DFT results

V2RuIr5 in Amm2 by r2SCAN → distance between the nearest vanadium and ruthenium atoms 2.65 Å, distance between the nearest vanadium and iridium atoms 2.66 Å